Simulation summary

| Compound | Space group | Functional | Result |
|---|---|---|---|
| ε-Ag3Sn | - | MACE-MPA-0 (machine-learned potential) | unit cell volume 155.8 Å³; number of formula units Z 2 |
| Sr2BN2Cl | R-3m | revTPSS | unit cell volume (hexagonal axes, 18 atoms) 376.4 Å³ |
| Al2C2Ca | P-3m1, trigonal | r2SCAN | unit cell volume 64.80 Å³; number of formula units Z 1 |
| Co9CuTiW | R3m, rhombohedral | EAM (force field) | unit cell volume (hexagonal axes) 434.8 Å³; number of formula units Z 3 |
| F6PbTi | Fm-3m, cubic | r2SCAN | unit cell volume (32 atoms) 646.7 Å³ |
| hexagonal-diamond Ge | - | r2SCAN | unit cell volume (4 atoms) 91.29 Å³ |
| VF2 | P42/mnm | r2SCAN+U | unit cell volume (6 atoms) 75.06 Å³; volume per atom 12.51 Å³ |
| ZnAlPSe | R3m | r2SCAN | unit cell volume (hexagonal axes) 257.8 Å³; number of formula units Z 3; volume per atom 21.48 Å³ |
| FO2RbTe | Cm, monoclinic | r2SCAN | unit cell volume 197.3 Å³; number of formula units Z 2 |
| ilmenite (FeO3Ti) | - | HSE06 | unit cell volume (hexagonal axes, 30 atoms) 315.0 Å³; volume per atom 10.50 Å³ |
| BaBi2Mg2 | P-3m1, trigonal | AM05 | unit cell volume (5 atoms) 169.1 Å³ |
| CdGeO3 | R-3c, rhombohedral | PET-OMAD-S (machine-learned potential) | unit cell volume (hexagonal axes, Z = 6) 311.0 Å³ |